First-principles data

crystal, symmetry, system, method, remark, result
Y2ScPtGa3Ge2, Amm2, -, r2SCAN meta-GGA, -, theoretical E_gap 0.00 eV
m-hafnium(IV) oxide, -, Mg_Hf-C_O, PBE0, the host may rearrange around C_O–Mg_Hf(+4); C_O–Mg_Hf(+4) may not be converged, ε(4+/2+) − E_v 2.81 eV
NdNi4Ga6, P-6m2, "(11-21)-oriented surface, spin-unpolarized", r2SCAN meta-GGA, -, surface energy γ 1.41 J/m^2
PaGeSe3, Pmc21, -, r2SCAN+rVV10, -, average electron effective mass 2.90 m0